First-principles data

[r2SCAN] LaBO3 in Pnma, (101) surface, ending in 2 O over La: surface energy σ = 0.82 J/m²
[r2SCAN] Ti₅Si₂As₂ in Cmce, No. 64: mean ε2 over 800–2500 nm (interband only, no Drude term) = 39